Simulation summary

Calculations on Bi2Te2Se on MoTeS with r2SCAN+rVV10 yield an interlayer binding energy of 15.7 meV Å⁻², a vertical distance between the layers of 3.48 angstrom and an interface dipole Δ of -0.103 eV.
With r2SCAN+rVV10, we obtain for the 2D heterostructure PtSeTe/Mo0.75W0.25Se2 an interlayer binding energy of 15.90 meV Å⁻², a vertical distance between the layers of 3.658 angstrom and an interface dipole Δ of -0.091 eV.